Simulation summary

r2SCAN run on MgFe2S4 (space group R3m) finished: unit cell volume (hexagonal axes, 42 atoms) = 795.5 Å³
r2SCAN run on Hf4B2AsTe (space group No. 51) finished: unit cell volume (16 atoms) = 284.5 Å³
r2SCAN run on Ti4Si3Ge (space group Cm) finished: unit cell volume = 240.7 Å³, number of formula units Z = 2
r2SCAN run on V3MgCu4KO13 (space group No. 11) finished: unit cell volume (Z = 2) = 526.7 Å³
rev-vdW-DF2 run on MgSbTe2I (space group No. 150) finished: unit cell volume = 2346 Å³, number of formula units Z = 14
PBE+D3(BJ) run on Bi2O2Se (space group No. 139) finished: unit cell volume = 187.8 Å³, number of formula units Z = 2
PET-MAD-S 1.6 (machine-learned potential) run on PdSrO3 (space group No. 186) finished: unit cell volume = 137.9 Å³, number of atoms in the cell = 10
r2SCAN run on PaTa2B3O12 (space group C2/c) finished: unit cell volume (72 atoms) = 671.0 Å³